Computed values

Q: What does r2SCAN+rVV10 give for KNaSe (space group Pnma)?
A: The average second-order on-site IFC of K atoms is 31 N/m, the average second-order on-site IFC of Na atoms is 39 N/m and the average second-order on-site IFC of Se atoms is 56 N/m.

Q: What does r2SCAN give for cesium heptafluorotungstate(VI) (space group Pa-3)?
A: The average second-order on-site IFC of Cs atoms is 32 N/m, the average second-order on-site IFC of W atoms is 947 N/m and the average second-order on-site IFC of F atoms is 178 N/m.

Task: estimate the r2SCAN+rVV10 result for dirubidium trisulfide (space group Cmc2_1).
Answer: average second-order on-site IFC of Rb atoms 35 N/m and average second-order on-site IFC of S atoms 119 N/m

Q: What does r2SCAN give for BaAgB9O15 (space group R3c)?
A: The average second-order on-site IFC of Ag atoms is 56 N/m, the average second-order on-site IFC of Ba atoms is 70 N/m, the average second-order on-site IFC of B atoms is 633 N/m and the average second-order on-site IFC of O atoms is 451 N/m.

Task: estimate the r2SCAN+U+rVV10 result for RbMoBr6 (space group C2/c).
Answer: average second-order on-site IFC of Rb atoms 32 N/m, average second-order on-site IFC of Mo atoms 201 N/m and average second-order on-site IFC of Br atoms 68 N/m

Q: What does r2SCAN give for Ba3Cr2S6 (space group R-3c)?
A: The average second-order on-site IFC of Ba atoms is 71 N/m, the average second-order on-site IFC of Cr atoms is 147 N/m and the average second-order on-site IFC of S atoms is 99 N/m.

Task: estimate the r2SCAN+rVV10 result for Cu2HgSnTe2S2 (space group Fmm2).
Answer: average second-order on-site IFC of Cu atoms 60 N/m, average second-order on-site IFC of Hg atoms 63 N/m, average second-order on-site IFC of Sn atoms 165 N/m, average second-order on-site IFC of Te atoms 129 N/m and average second-order on-site IFC of S atoms 112 N/m

Q: What does r2SCAN+U give for usovite-type Ba2CaCuCr2F14?
A: The average second-order on-site IFC of Ba atoms is 88 N/m, the average second-order on-site IFC of Ca atoms is 139 N/m, the average second-order on-site IFC of Cu atoms is 239 N/m, the average second-order on-site IFC of Cr atoms is 475 N/m and the average second-order on-site IFC of F atoms is 120 N/m.

Task: estimate the r2SCAN result for Sm2OS2 (space group P2_1/c).
Answer: average second-order on-site IFC of Sm atoms 167 N/m, average second-order on-site IFC of O atoms 158 N/m and average second-order on-site IFC of S atoms 103 N/m

Task: estimate the r2SCAN result for Ba3ZnNb2O9 (space group P-3m1).
Answer: average second-order on-site IFC of Ba atoms 110 N/m, average second-order on-site IFC of Zn atoms 106 N/m, average second-order on-site IFC of Nb atoms 464 N/m and average second-order on-site IFC of O atoms 170 N/m

Task: estimate the r2SCAN result for NaEr(PO4)F (space group C2/m).
Answer: average second-order on-site IFC of Na atoms 38 N/m, average second-order on-site IFC of Er atoms 263 N/m, average second-order on-site IFC of P atoms 1042 N/m, average second-order on-site IFC of O atoms 343 N/m and average second-order on-site IFC of F atoms 109 N/m

Q: What does r2SCAN+rVV10 give for HgZnSe2 (space group P-4m2)?
A: The average second-order on-site IFC of Hg atoms is 74 N/m, the average second-order on-site IFC of Zn atoms is 92 N/m and the average second-order on-site IFC of Se atoms is 126 N/m.